First-principles data

Crystal & Symmetry & Method & Complexity factor of the electrons in HSE06 & Electron mass in HSE06, in the lightest direction [mₑ] & Electron mass in HSE06, in the heaviest direction [mₑ] & Least vertical distance from the electrons' band to the next, near its edge, in HSE06 [eV] & Assured complexity factor of the electrons in HSE06 & Assured density-of-states mass of the electrons in HSE06 [mₑ] \\
\hline
Tl2SnAs2Se6 & P-3 & HSE06 & 1 & 0.35 & 0.38 & 1.15 & 1 & 0.35 \\